* Fe₅Pt₂ (No. 166): r2SCAN meta-GGA volume of the conventional unit cell (hexagonal axes) 275.9 Å³, number of atoms in the cell 21, volume per atom 13.14 Å³
* Sn₂SSeTe₂ (No. 3): DFT (PBEsol) unit cell volume (12 atoms) 365.1 Å³
* KBeAs (P4/nmm): HSE06 hybrid DFT unit-cell volume (6 atoms) 129.2 Å³
* Ti₃AlB (No. 221): PET-OMat-S (machine-learned potential) unit-cell volume 77.80 Å³, number of formula units Z 1
* FeCoNi (I4mm): MACE-MPA-0 (machine-learned potential) unit cell volume 67.70 Å³, number of formula units Z 2
* HfTiO₄ (hafnium titanate) (No. 7): PW91 volume of the unit cell 132.6 Å³, number of atoms in the cell 12, volume per atom 11.05 Å³
* AgGaSTe (No. 9): DFT (PBEsol) volume of the unit cell (Z = 4) 400.5 Å³, volume per atom 25.03 Å³
* LiFeCoGe (No. 216): DFT (PBE) cell volume V 189.6 Å³, number of atoms in the cell 16